[r²SCAN+U+rVV10] VO2F in C2/m: unit cell volume (Z = 4) = 196.5 Å³
[r²SCAN-L] Ag2CdBr2I2 in P1, no. 1: volume of the unit cell = 245.1 Å³, number of atoms in the cell = 7
[DFT (r2SCAN)] Sc2Rh3Pb2 in P4/mmm, no. 123: volume of the conventional unit cell (7 atoms) = 138.5 Å³, volume per atom = 19.78 Å³
[DFT (r2SCAN)] WPt4Pd in Pmmm: cell volume (Z = 1) = 91.19 Å³
[DFT (LDA)] PbMn2GeO6 in P4mm, no. 99: cell volume = 111.4 Å³, number of atoms in the cell = 10
[r²SCAN+rVV10] GeAsSe in Pnna: cell volume (Z = 8) = 616.8 Å³
[SevenNet-l3i5+D3(BJ) (machine-learned potential)] Sn2GeSiO8 in I-4, no. 82: unit cell volume = 246.1 Å³, number of atoms in the cell = 24
[rev-vdW-DF2] NiSb2Te4 in R-3m, no. 166: unit cell volume (hexagonal axes) = 579.1 Å³, number of atoms in the cell = 21
[r²SCAN+U] Cs3CoF6 in I4/m, no. 87: conventional cell volume (20 atoms) = 415.6 Å³
[DFT (PBE)] Ga2AlP3 in Cm, no. 8: unit cell volume = 500.9 Å³, number of formula units Z = 4
[PET-MAD-S 1.6 (machine-learned potential)] AuHF2 in P4/mmm, no. 123: unit cell volume (Z = 1) = 60.75 Å³
[PET-OMat-S (machine-learned potential)] Ba5SnS6 in C2/m, no. 12: volume of the conventional unit cell (Z = 2) = 774.2 Å³
[DFT (PBE)] Y2NiAs2 in P63/mmc, no. 194: unit cell volume (10 atoms) = 208.3 Å³
[SevenNet-l3i5 (machine-learned potential)] GeSi3C3Sn in P3m1, no. 156: unit cell volume (8 atoms) = 114.8 Å³
[DFT (PBEsol)] chalcopyrite AgAlS2: unit-cell volume (16 atoms) = 330.8 Å³
[DFT (PBE)] Cu2InGaS4 in I-4: unit-cell volume = 333.9 Å³, number of formula units Z = 2
[DFT (PBE)] GeBiSbTe4 in P2, no. 3: conventional cell volume (Z = 2) = 474.7 Å³, volume per atom = 33.91 Å³
[r²SCAN+rVV10] ZrTi3S7Se in P3m1, no. 156: conventional cell volume = 246.4 Å³, number of formula units Z = 1
[DFT (r2SCAN)] Pd3Au3Cu2 in Immm, no. 71: unit cell volume = 240.0 Å³, number of atoms in the cell = 16
[DFT (PBEsol)] LiMgIn2 in I4/mmm, no. 139: volume of the conventional unit cell (Z = 2) = 168.1 Å³
[r²SCAN+rVV10] Bi3NbO8 in Pc, no. 7: unit cell volume = 336.0 Å³, number of formula units Z = 2
[vdW-DF2] TiPtTe4 in P-3m1, no. 164: volume of the conventional unit cell (Z = 1) = 186.7 Å³
[DFT (r2SCAN)] alpha-PdCl2: cell volume V = 146.9 Å³, number of atoms in the cell = 6
[r²SCAN+U] GdFe15InSi15O48 in P1, no. 1: cell volume (Z = 1) = 898.4 Å³, volume per atom = 11.23 Å³